With r2SCAN, we obtain for Sc5Mg6Zr in Cmmm a heat of formation of 0.0 eV per atom.